Computed values

Pb3Ti2O7 (I4/mmm); derived from a search for surface states (r2SCAN); share of the crystal's semilocal gap that the face keeps: 100 %
BST50 (P4/mmm, no. 123); derived from a search for surface states (r2SCAN) (remark: may differ on a face or cut of like energy; the crystal distorts in a learned potential); share of the crystal's semilocal gap that the face keeps: 41 %
SrCa2Pb4S7 (P1, no. 1); derived from a search for surface states (r2SCAN+rVV10) (remark: may differ on a face or cut of like energy); share of the crystal's semilocal gap that the face keeps: 100 %
DyCuOSe (P4/nmm, no. 129); derived from a search for surface states (r2SCAN) (remark: may differ on a face or cut of like energy; 4f levels left out); share of the crystal's semilocal gap that the face keeps: 74 %